Calculated properties

[r²SCAN+U] BiPuO₄ in I4₁/amd: imaginary part of the interband dielectric function at 3 eV = 2.9, imaginary part of the interband dielectric function at 5 eV = 5.0
[r²SCAN] La₂MnAuC in P4/mmm: imaginary part of the interband dielectric function at 3 eV = 8.2, imaginary part of the interband dielectric function at 5 eV = 7.8
[r²SCAN] Sc4PdAg2Ga in R-3m: imaginary part of the interband dielectric function at 0.5 eV = 52, imaginary part of the interband dielectric function at 0.75 eV = 27, imaginary part of the interband dielectric function at 1 eV = 16, imaginary part of the interband dielectric function at 1.25 eV = 13, imaginary part of the interband dielectric function at 1.5 eV = 10, imaginary part of the interband dielectric function at 2 eV = 10
[r²SCAN] ScPdZn in Cmcm: imaginary part of the interband dielectric function at 3 eV = 9.5, imaginary part of the interband dielectric function at 5 eV = 9.5
[r²SCAN] Zr₂Ni₃Ga in P6₃/mmc: imaginary part of the interband dielectric function at 3 eV = 14, imaginary part of the interband dielectric function at 5 eV = 7.3
[r²SCAN] Mg2RhZn6 in P-3m1: imaginary part of the interband dielectric function at 0.5 eV = 102, imaginary part of the interband dielectric function at 0.75 eV = 85, imaginary part of the interband dielectric function at 1 eV = 56, imaginary part of the interband dielectric function at 1.25 eV = 38, imaginary part of the interband dielectric function at 1.5 eV = 28, imaginary part of the interband dielectric function at 2 eV = 17
[r²SCAN] La₂Ni₂Cu in P4/mbm: imaginary part of the interband dielectric function at 0.5 eV = 86, imaginary part of the interband dielectric function at 0.75 eV = 49, imaginary part of the interband dielectric function at 1 eV = 43, imaginary part of the interband dielectric function at 1.25 eV = 30, imaginary part of the interband dielectric function at 1.5 eV = 27, imaginary part of the interband dielectric function at 2 eV = 22
[r²SCAN] SmCu4Ag in F-43m: imaginary part of the interband dielectric function at 3 eV = 10, imaginary part of the interband dielectric function at 5 eV = 6.8
[r²SCAN] Co₅Ir in Cmmm: imaginary part of the interband dielectric function at 3 eV = 19, imaginary part of the interband dielectric function at 5 eV = 5.7
[r²SCAN] BaAg₆Sn₆ in Immm: imaginary part of the interband dielectric function at 0.5 eV = 113, imaginary part of the interband dielectric function at 0.75 eV = 65, imaginary part of the interband dielectric function at 1 eV = 42, imaginary part of the interband dielectric function at 1.25 eV = 36, imaginary part of the interband dielectric function at 1.5 eV = 32, imaginary part of the interband dielectric function at 2 eV = 23
[r²SCAN] Y₅Ir₄In in P4/mmm: imaginary part of the interband dielectric function at 3 eV = 9.8, imaginary part of the interband dielectric function at 5 eV = 12
[r²SCAN] Ru₅Al₄Sn in P4/mmm: imaginary part of the interband dielectric function at 0.5 eV = 26, imaginary part of the interband dielectric function at 0.75 eV = 4.9, imaginary part of the interband dielectric function at 1 eV = 2.6, imaginary part of the interband dielectric function at 1.25 eV = 2.0, imaginary part of the interband dielectric function at 1.5 eV = 2.1, imaginary part of the interband dielectric function at 2 eV = 5.4